Formula	Symmetry	Functional	Result
HfAgCu	#107	BEEF-vdW	volume of the conventional unit cell 104.0 Å³; number of atoms in the cell 6
ScNbSe<sub>2</sub>Te<sub>2</sub>	#187	PBE+D3(BJ)	volume of the unit cell (6 atoms) 147.6 Å³
Hf2WNi4Ge4	Immm	MACE-MPA-0 (machine-learned potential)	volume of the unit cell (22 atoms) 319.7 Å³; volume per atom 14.53 Å³
NaBaAlF6	F-43m	DFT (r2SCAN)	volume of the unit cell 520.6 Å³; number of atoms in the cell 36; volume per atom 14.46 Å³
Ba<sub>3</sub>Pd<sub>4</sub>Bi<sub>4</sub>	#47	r2SCAN+rVV10	unit cell volume (Z = 1) 317.5 Å³; volume per atom 28.86 Å³
Rb<sub>4</sub>ZnAs<sub>2</sub>	#166	PET-MAD-S 1.6 (machine-learned potential)	conventional cell volume (hexagonal axes, Z = 3) 856.5 Å³
K2AgAs	P63/mmc	DFT (PBEsol)	volume of the conventional unit cell 224.3 Å³; number of atoms in the cell 8; volume per atom 28.04 Å³
ZrP<sub>2</sub>S<sub>6</sub>	#84	r2SCAN+rVV10	unit cell volume (Z = 2) 426.8 Å³
Cu4(SO4)Te	P1	r2SCAN+rVV10	cell volume 267.6 Å³; number of atoms in the cell 20
Ba<sub>5</sub>Ir<sub>2</sub>O<sub>10</sub>	#20	DFT (r2SCAN)	cell volume V (68 atoms) 1109 Å³; volume per atom 16.31 Å³
InAl<sub>2</sub>PSb<sub>2</sub>	#8	DFT (r2SCAN)	volume of the conventional unit cell 337.0 Å³; number of formula units Z 2
Ti<sub>6</sub>AlInN<sub>2</sub>	#225	HISS	cell volume V 557.1 Å³; number of formula units Z 4; volume per atom 13.93 Å³